strontium hafnium sulfide (Sr2HfS4) (space group Pbca, no. 61), (001) surface plane by r2SCAN+rVV10 => surface ionization potential (IP) 4.9 eV
La5Si2BO13 (space group Pm, no. 6), (010) surface plane, half a layer of La termination above 2 O, from the bulk band edges by r²SCAN => surface ionization potential (IP) 4.5 eV
Ba2AuO2I (space group R-3m, no. 166), (11-20) surface plane, 10.8 Å slab by revTPSS => surface ionization potential (IP) 3.8 eV
ferric phosphate-II, (112) surface plane, O termination above O, O and PO, from the bulk band edges by HSE => surface ionization potential (IP) 9.0 eV
C8H4N4O2Pb (space group C2221, no. 20), (111) surface plane, H termination above 2 N, from the bulk band edges by HSE => surface ionization potential (IP) 7.1 eV
SrZr(BO3)2 (space group R-3), (0001) surface, ending in half a plane of Sr over BO3, from the bulk band edges by r²SCAN => surface ionization potential (IP) 5.0 eV
barium neodymium cobalt oxide (Ba2Nd2Co4O11) (space group Pmmm, no. 47), (011) surface plane, half a layer of O termination above O, from the bulk band edges by r²SCAN (remark: 4f levels left out) => surface ionization potential (IP) 4.9 eV
gallium molybdenum selenide (GaMo4Se8) (space group F-43m, no. 216), (111) surface plane, Mo termination above 3 Se, from the bulk band edges by r²SCAN => surface ionization potential (IP) 3.7 eV
strontium copper selenide (SrCu2Se2) (space group P-3m1, no. 164), (11-20) surface plane, 8.2 Å slab by r²SCAN => surface ionization potential (IP) 3.7 eV
lithium chromium pyrophosphate (space group P21, no. 4), (001) surface plane, O termination above PO and O, from the bulk band edges by HSE => surface ionization potential (IP) 10.4 eV
LaCuTeSe (space group P21/c), (011) surface, ending in Cu over Te, from the bulk band edges by r2SCAN+rVV10 => surface ionization potential (IP) 4.5 eV
lanthanum iridium silicide (LaIr3Si7) (space group R-3c, no. 167), (11-23) surface plane, Si termination above La, from the bulk band edges by HSE => surface ionization potential (IP) 3.4 eV
rubidium cobalt fluoride (Rb2CoF4) (space group I4/mmm, no. 139), (100) surface plane, Rb2CoF4 termination above Rb2CoF4, from the bulk band edges by HSE => surface ionization potential (IP) 5.4 eV
AgAlTeS (space group Cc, no. 9), (11-1) surface plane, Te termination above Al, from the bulk band edges by r2SCAN+rVV10 => surface ionization potential (IP) 5.8 eV
aluminum vanadium oxide (Al2V4O9) (space group C2/c, no. 15), (100) surface plane, O termination above V2O2, from the bulk band edges by r2SCAN+U => surface ionization potential (IP) 5.5 eV
Sn2GeS2Se4, free-standing 2D crystal by MS2 => ionization potential (IP) 6.2 eV
Mn2InCr3Se8 (space group R-3m), (0001) surface, ending in half a plane of In over Mn, from the bulk band edges by r²SCAN => surface ionization potential (IP) 5.5 eV
BaSrLaBiO6 (space group P-1), (010) surface, ending in O over O and O, from the bulk band edges by r²SCAN => surface ionization potential (IP) 5.9 eV
rubidium barium tantalum sulfide (RbBaTaS4) (space group Pnma, no. 62), (001) surface plane, Ba termination above 2 S, from the bulk band edges by r2SCAN+rVV10 => surface ionization potential (IP) 5.0 eV
NaY2Hf4C2N5 (space group R-3m, no. 166), (0001) surface plane by GGA-PBEsol => surface ionization potential (IP) 1.2 eV
Hg3SeS2 (space group P42/mnm), (101) surface by r2SCAN+rVV10 => surface ionization potential (IP) 5.6 eV
Ga4BP5 (space group R3m), (11-20) surface, 7.4 Å film by optB86b-vdW => surface ionization potential (IP) 5.5 eV
ordered Ba0.5Ca0.5O2 (space group P-1, no. 2), (1-10) surface plane, O termination above BaCaO2, from the bulk band edges by HSE => surface ionization potential (IP) 4.7 eV
aluminium vanadate (space group P-1, no. 2), (010) surface plane, O termination above AlO (out of Al2VO2), V, O, O and O, from the bulk band edges by r²SCAN => surface ionization potential (IP) 8.3 eV
CuAlTe2 (space group I-42d), (110) surface by r2SCAN+rVV10 => surface ionization potential (IP) 5.2 eV
ordered Ge0.75Si0.25 (space group P-4m2, no. 115), (100) surface plane, GeSi termination above 2 Ge, from the bulk band edges by HSE => surface ionization potential (IP) 5.1 eV
BaPb2(CO3)2F2 (space group R-3m, no. 166), (01-12) surface plane, F termination above PbO and C, from the bulk band edges by r2SCAN+rVV10 => surface ionization potential (IP) 6.5 eV
Ag2Al2TeSe3 (space group C2, no. 5), (110) surface plane, Se termination above Al, from the bulk band edges by r2SCAN+rVV10 => surface ionization potential (IP) 5.9 eV
Cd2Ge3TeS5 (space group Cc, no. 9), (010) surface plane by r²SCAN => surface ionization potential (IP) 5.8 eV
Ac3AlO6 (space group P21/c), (112) surface by r²SCAN => surface ionization potential (IP) 4.8 eV
strontium orthostannate (space group P42/ncm, no. 138), (100) surface plane, half a layer of O termination above O, from the bulk band edges by r²SCAN => surface ionization potential (IP) 6.3 eV
gallium chromium vanadium oxide (Ga2CrVO6) (space group R3, no. 146), (11-20) surface plane, O termination above 2 O, from the bulk band edges by HSE => surface ionization potential (IP) 6.8 eV